FeSc6Sn2 (space group #189) by r²SCAN => net magnetization 0.1 μ_B/atom
O13V6 (space group #8) by r²SCAN+U => modulus of elasticity in shear 72.1 GPa, Young's modulus E 190 GPa, transverse contraction ratio 0.32, density 3.92 g/cc, bulk modulus 169 GPa, universal elastic anisotropy index 0.36; vs experiment: O13V6 (C2/m): density 3.91 g/cm³
PtSi2 (space group Fm-3m), on the lattice of NiSi2 by r²SCAN => mean distance to the closest neighbouring atom 2.331 angstrom, ⟨d⟩ from the Pt site to its 8 NNs 2.331 angstrom
YCu2InO4 (space group P-3m1) by r²SCAN => phonon free energy at 50 K 56 meV/atom, phonon free energy at 100 K 54 meV/atom, phonon free energy at 200 K 41 meV/atom, phonon free energy at 298 K 20 meV/atom, phonon free energy at 600 K -83 meV/atom, phonon free energy at 1000 K -275 meV/atom
skutterudite As3Ir by r²SCAN + SOC (remark: The undoped crystal's own electrons and holes change the coefficient by 10 μV/K or more up to 10¹⁸ per cm³ at 600 K and up to 10¹⁸ at 900 K, and the second set's often at heavier doping and lower temperature too. Those values hang on the gap, and on giving electrons and holes the same relaxation time. r2SCAN usually makes a gap too narrow. HSE06 gives these bands a gap of 0.78 eV) => S (undoped, 300 K) 554 uV/K, S (undoped, 600 K) 251 uV/K, S (undoped, 900 K) 162 uV/K
chalcopyrite As2CdGe (space group #122) by LDA => lowest optical phonon frequency at Γ (imaginary shown as negative) 44.32 cm^-1
Ca4LaO5 (space group #87) by r²SCAN => density 4.33 g/cc, decomposition energy (negative if stable) 87 meV/atom, cohesive energy (E_coh) 5.75 eV/atom, electronic DOS g(EF) 0.20 per eV per atom
La2O6S (space group #15), free holes by HSE06 + SOC => absolute Seebeck coefficient S(T = 300 K) at doping level N = 1e+18 cm⁻³ 772 uV/K, absolute Seebeck coefficient S(T = 300 K) at doping level N = 1e+19 cm⁻³ 573 uV/K, absolute Seebeck coefficient S(T = 300 K) at doping level N = 1e+20 cm⁻³ 375 uV/K, absolute Seebeck coefficient S(T = 300 K) at doping level N = 1e+21 cm⁻³ 179 uV/K